First-principles data

| Formula | Symmetry | Functional | Remark | Magnetic moment [μB per formula unit] |
|---|---|---|---|---|
| Ba2As2O7 | P-1, triclinic | PBE0 | - | 0.00 |
| ScMoSbO6 | P21 | r2SCAN+rVV10 | - | 0.00 |
| CsCl-type RbCl | - | r²SCAN | - | 0.00 |
| BaIrF6 | R-3m, rhombohedral | AM05+SOC | - | 0.30 |
| Ni8GeSi7 | P-1, triclinic | r²SCAN | - | 0.00 |
| MgScCo2Ni2 | Imm2, orthorhombic | vdW-DF2 | another spin order may be lower | 2.47 |
| PdIn3 | Cmcm, orthorhombic | r²SCAN | - | 0.00 |
| Mn3P | P6_322, hexagonal | PBEsol | not the ground state | 5.21 |
| BaCu2Zn9 | I41/amd | r²SCAN | - | 0.00 |
| Sc2TaOs3 | Cmmm, orthorhombic | r²SCAN | - | 0.00 |
| CsRhTeO6 | P312, trigonal | r²SCAN | - | 0.00 |
| Cs8Co2S5Cl3 | Cm | r2SCAN+rVV10 | the magnetic order is undecided | 0.00 |